Simulation summary

formula & space group & system & method & remark & result \\
\hline
Ba-Ca-La compound Ba2CaLa & P4mm, No. 99 & - & DFT (r2SCAN) & - & (ρλ)_max (worst transport axis) 115 ×10⁻¹⁶ Ω m²; degree of spin polarization of the current 16 % \\
BeZrI6 & Cm & Li on Be's site & r2SCAN+rVV10, against HSE06's band edges & relaxed again to a b axis 6% shorter than its try's & acceptor CTL w.r.t. VBM 0.65 eV; depth of the defect's deepest level from the nearer band edge 0.65 eV \\
Fe7C3 & Pnma & - & revPBE & - & elastic stiffness c33 396 GPa; elastic stiffness c44 104 GPa; elastic stiffness c66 51.6 GPa \\
TaFeSi & Cmcm & - & DFT (r2SCAN) & - & nearest-neighbour bond length d(Fe–Si) 2.33 angstrom; nearest-neighbour bond length d(Ta–Si) 2.60 angstrom \\
Sr2CuRh3O8 & Cm & - & DFT (r2SCAN) & - & nearest-neighbour bond length d(Cu–O) 1.89 angstrom; nearest-neighbour bond length d(Rh–O) 1.99 angstrom; nearest-neighbour bond length d(Sr–O) 2.34 angstrom \\
ordered TiSb0.5P0.5 & R3m, No. 160 & - & DFT (r2SCAN) & - & interband part of Im ε(ω) at a photon energy of 3 eV 16; interband part of Im ε(ω) at a photon energy of 5 eV 8.2 \\
Ba2PdPt4Ga3 & P-4m2 & - & DFT (r2SCAN) & - & ratio of absorption cross-section to particle volume for a small sphere suspended in water at wavelengths of 400 to 700 nm 21 μm²/μm³; ratio of absorption cross-section to particle volume for a small sphere suspended in water at wavelengths of 700 to 1350 nm 6.9 μm²/μm³ \\
potassium silver rhodium hydride K2AgRhH6 & P-3m1, No. 164 & - & HISS & - & theoretical direct gap E_g,dir 3.609 eV; Voigt–Reuss–Hill shear modulus 11.12 GPa; modulus of elasticity (Hill average) 28.53 GPa; elastic stiffness c11 35.97 GPa; elastic stiffness c12 10.75 GPa; elastic stiffness c13 -0.06 GPa \\